Formula; Symmetry; Case; Functional; Remark; Result
SrZnOS (strontium zinc oxysulfide); P212121; -; HSE06 hybrid DFT; -; "theoretical min. direct gap 3.97 eV; theoretical band gap in the presence of spin-orbit coupling 3.96 eV"
Sc3Hf2Sb3; P63/mcm; -; the Boltzmann equation for a metal (on r2SCAN's electron-phonon coupling, with PBEsol's spin-orbit correction); -; "electronic mean free path ℓ at T = 300 K from r²SCAN, with any spin–orbit coupling correction included 7.3 nm; phonon-limited electrical resistivity at 300 K (r2SCAN, including any spin-orbit correction) 31.04 μΩ-cm; line resistivity at 8 nm linewidth and 300 K (square cross-section, r2SCAN with any spin-orbit coupling correction) 28.0 μΩ-cm; electron Drude lifetime τ_D at T = 300 K from r2SCAN, with spin–orbit correction if any 15.6 fs; resistivity anisotropy ρ_max/ρ_min 2.17; lowest principal resistivity ρ_min at 300 K (phonon scattering only) 19.87 μΩ-cm"
Ca3PdSn3Bi2; P-62m; -; r2SCAN+rVV10; -; "partial DOS of Ca 3d states at E_F per eV and Ca atom 0.25; partial DOS of Pd 4d states at E_F per eV and Pd atom 0.28; partial DOS of Sn 5s states at E_F per eV and Sn atom 0.099; partial DOS of Sn 5p states at E_F per eV and Sn atom 0.48; partial DOS of Bi 6s states at E_F per eV and Bi atom 0.042; partial DOS of Bi 6p states at E_F per eV and Bi atom 0.32"
CaCuF6; R-3; -1.6% biaxial strain in the (0001) plane; HSE06 hybrid DFT; -; net magnetic moment μ 0.12 μB per atom
Cr2Ru5; C2/c; -; r2SCAN meta-GGA; -; "mean atoms-in-molecules (AIM) basin volume for Cr 10.0 Å^3; mean atoms-in-molecules (AIM) basin volume for Ru 14.7 Å^3"
Nb10Si7; P-31m; (10-10) surface plane, outermost layer 2 Si, subsurface 2 Nb; r2SCAN meta-GGA; -; WF 4.65 eV
Sc2WO6; P42/mnm; Sc-on-W antisite defect (Sc(W)); r2SCAN with HSE06 band edges; further charges may be stable; "no. of unpaired electrons for defect charge -2 1; no. of unpaired electrons for defect charge -3 0.00"
TiNbGe; P4/nmm; -; r2SCAN meta-GGA; metallic, and in good metals electrons carry most of the heat; "electron thermal conductivity k_e at 300 K (WF law) 34 W/m·K; B/G ratio 2.23; longitudinal sound velocity 5.99 km s⁻¹; transverse wave speed c_T 3.17 km s⁻¹; average sound speed v_avg 3.55 km s⁻¹; Debye temperature T_D 416 K; κ_ph,min 1.1 W/m·K"